Simulation summary

compound  symmetry  case  method  migration barrier in all three directions [eV]
ordered Cd<sub>0.5</sub>Zn<sub>0.5</sub>Te  P-4m2, #115  migration of the Te interstitial, path: the easiest that leads in all three directions  r²SCAN+rVV10 on a learned potential's paths  0.70
Cd7ZnTe8  F-43m  Te migration by the interstitial mechanism, path: the easiest that leads in all three directions  r²SCAN+rVV10 on a learned potential's paths  0.34
Cu2V2O7  Fdd2  Cu migration by the vacancy mechanism, charge: 2, path: the easiest that leads in all three directions  r²SCAN on a learned potential's paths  1.14
α-La<sub>2</sub>O<sub>9</sub>W<sub>2</sub>  -  La vacancy hopping, ion charge: 3, path: the easiest that leads in all three directions  r²SCAN on a learned potential's paths  3.21